DFT results

| compound | space group | method | result |
|---|---|---|---|
| SrV4O10 | P-1 | r²SCAN+U | Sr-projected ⟨ω_ph⟩ 117 cm^-1; V-projected ⟨ω_ph⟩ 355 cm^-1; O-projected ⟨ω_ph⟩ 442 cm^-1 |
| GaAl7N8 | Cm | r²SCAN | Ga-projected ⟨ω_ph⟩ 247 cm^-1; Al-projected ⟨ω_ph⟩ 436 cm^-1; N-projected ⟨ω_ph⟩ 623 cm^-1 |
| BaNb4O6 | P4/mmm | r²SCAN | arithmetic mean of the phonon frequencies 320 cm^-1; Debye characteristic temperature from the first moment of the phonon spectrum 613 K; max. phononic bandgap width 51 cm^-1; phonon zero-point energy E_ZP 59.4 meV atom⁻¹; specific heat c_v at 298 K 0.365 J/(g K) |
| Sr3CdIrO6 | R-3c | r²SCAN | Sr-projected ⟨ω_ph⟩ 139 cm^-1; Cd-projected ⟨ω_ph⟩ 131 cm^-1; Ir-projected ⟨ω_ph⟩ 191 cm^-1; O-projected ⟨ω_ph⟩ 374 cm^-1 |
| Hg2GeSe4 | I-4 | r²SCAN+rVV10 | Hg-projected ⟨ω_ph⟩ 59 cm^-1; Ge-projected ⟨ω_ph⟩ 198 cm^-1; Se-projected ⟨ω_ph⟩ 145 cm^-1 |
| GeO2 | I-42d | r²SCAN | Ge-projected ⟨ω_ph⟩ 301 cm^-1; O-projected ⟨ω_ph⟩ 493 cm^-1 |
| CdInPSe | R3m | r²SCAN+rVV10 | Cd-projected ⟨ω_ph⟩ 100 cm^-1; In-projected ⟨ω_ph⟩ 120 cm^-1; P-projected ⟨ω_ph⟩ 287 cm^-1; Se-projected ⟨ω_ph⟩ 151 cm^-1 |
| SrCoIrO6 | P312 | r²SCAN+U | Sr-projected ⟨ω_ph⟩ 120 cm^-1; Co-projected ⟨ω_ph⟩ 324 cm^-1; Ir-projected ⟨ω_ph⟩ 187 cm^-1; O-projected ⟨ω_ph⟩ 445 cm^-1 |
| Sc2(SeO3)3 | P63/m | r²SCAN | Sc-projected ⟨ω_ph⟩ 281 cm^-1; Se-projected ⟨ω_ph⟩ 265 cm^-1; O-projected ⟨ω_ph⟩ 420 cm^-1 |
| Cs2PbO2 | P-1 | r²SCAN+rVV10 | Cs-projected ⟨ω_ph⟩ 66 cm^-1; Pb-projected ⟨ω_ph⟩ 90 cm^-1; O-projected ⟨ω_ph⟩ 301 cm^-1 |
| AgIn3As2Se2 | P-4m2 | r²SCAN+rVV10 | Ag-projected ⟨ω_ph⟩ 73 cm^-1; In-projected ⟨ω_ph⟩ 121 cm^-1; As-projected ⟨ω_ph⟩ 175 cm^-1; Se-projected ⟨ω_ph⟩ 145 cm^-1 |
| FeCrO3 | R-3 | r²SCAN+U | Fe-projected ⟨ω_ph⟩ 245 cm^-1; Cr-projected ⟨ω_ph⟩ 320 cm^-1; O-projected ⟨ω_ph⟩ 465 cm^-1 |
| SrCrSi4O10 | P4/ncc | r²SCAN+U | Sr-projected ⟨ω_ph⟩ 130 cm^-1; Cr-projected ⟨ω_ph⟩ 249 cm^-1; Si-projected ⟨ω_ph⟩ 605 cm^-1; O-projected ⟨ω_ph⟩ 511 cm^-1 |
| TlAsF6 | R-3 | r²SCAN | Tl-projected ⟨ω_ph⟩ 41 cm^-1; As-projected ⟨ω_ph⟩ 344 cm^-1; F-projected ⟨ω_ph⟩ 338 cm^-1 |
| CeY4N5 | I4/m | r²SCAN | Ce-projected ⟨ω_ph⟩ 156 cm^-1; Y-projected ⟨ω_ph⟩ 182 cm^-1; N-projected ⟨ω_ph⟩ 378 cm^-1 |
| Sr6UO8 | Fm-3m | r²SCAN+U | Sr-projected ⟨ω_ph⟩ 139 cm^-1; U-projected ⟨ω_ph⟩ 135 cm^-1; O-projected ⟨ω_ph⟩ 315 cm^-1 |
| FrLaF4 | Pnma | r²SCAN | Fr-projected ⟨ω_ph⟩ 59 cm^-1; La-projected ⟨ω_ph⟩ 141 cm^-1; F-projected ⟨ω_ph⟩ 233 cm^-1 |
| MnAsS4 | C2/m | r²SCAN+rVV10 | Mn-projected ⟨ω_ph⟩ 241 cm^-1; As-projected ⟨ω_ph⟩ 168 cm^-1; S-projected ⟨ω_ph⟩ 249 cm^-1 |
| CsHoCdTe3 | Cmcm | r²SCAN+rVV10 | Cs-projected ⟨ω_ph⟩ 53 cm^-1; Ho-projected ⟨ω_ph⟩ 87 cm^-1; Cd-projected ⟨ω_ph⟩ 101 cm^-1; Te-projected ⟨ω_ph⟩ 98 cm^-1 |
| Sr2SnO2Se2 | C2/m | r²SCAN | Sr-projected ⟨ω_ph⟩ 127 cm^-1; Sn-projected ⟨ω_ph⟩ 152 cm^-1; O-projected ⟨ω_ph⟩ 396 cm^-1; Se-projected ⟨ω_ph⟩ 122 cm^-1 |
| BaFe2O4 | Cmc21 | r²SCAN+U | Ba-projected ⟨ω_ph⟩ 94 cm^-1; Fe-projected ⟨ω_ph⟩ 277 cm^-1; O-projected ⟨ω_ph⟩ 399 cm^-1 |
| Tl2PaBr6 | P21/c | r²SCAN+rVV10 | Tl-projected ⟨ω_ph⟩ 37 cm^-1; Pa-projected ⟨ω_ph⟩ 102 cm^-1; Br-projected ⟨ω_ph⟩ 92 cm^-1 |
| K2YbMgBi2 | P-4m2 | r²SCAN+rVV10 | K-projected ⟨ω_ph⟩ 94 cm^-1; Yb-projected ⟨ω_ph⟩ 86 cm^-1; Mg-projected ⟨ω_ph⟩ 181 cm^-1; Bi-projected ⟨ω_ph⟩ 68 cm^-1 |
| Sr5SeS4 | C2/m | r²SCAN+rVV10 | Sr-projected ⟨ω_ph⟩ 122 cm^-1; Se-projected ⟨ω_ph⟩ 131 cm^-1; S-projected ⟨ω_ph⟩ 200 cm^-1 |
| Al2IrO6 | P42/mnm | r²SCAN | Al-projected ⟨ω_ph⟩ 393 cm^-1; Ir-projected ⟨ω_ph⟩ 222 cm^-1; O-projected ⟨ω_ph⟩ 519 cm^-1 |
| Sc6Pd7Al16 | Fm-3m | r²SCAN | Sc-projected ⟨ω_ph⟩ 183 cm^-1; Pd-projected ⟨ω_ph⟩ 127 cm^-1; Al-projected ⟨ω_ph⟩ 267 cm^-1 |
| MgVO(AsO4) | P212121 | r²SCAN | Mg-projected ⟨ω_ph⟩ 293 cm^-1; V-projected ⟨ω_ph⟩ 288 cm^-1; As-projected ⟨ω_ph⟩ 330 cm^-1; O-projected ⟨ω_ph⟩ 469 cm^-1 |
| InGa3As4 | P-43m | r²SCAN+rVV10 | In-projected ⟨ω_ph⟩ 132 cm^-1; Ga-projected ⟨ω_ph⟩ 171 cm^-1; As-projected ⟨ω_ph⟩ 184 cm^-1 |
| Ba2AgPtO6 | I4/m | r²SCAN | Ag-projected ⟨ω_ph⟩ 138 cm^-1; Ba-projected ⟨ω_ph⟩ 93 cm^-1; Pt-projected ⟨ω_ph⟩ 178 cm^-1; O-projected ⟨ω_ph⟩ 334 cm^-1 |